Simulation summary

According to DFT-r2SCAN, the Mg-Zn-Ga compound Mg₂ZnGa₂ (#38) has a formation energy relative to the convex hull of 63 meV per atom, an atomisation energy per atom of 2.21 eV/atom, a DOS at the Fermi level of 0.30 per eV per atom, a γ_band of 3.55 mJ/(mol K²) and a crystal density of 4.72 g/cc.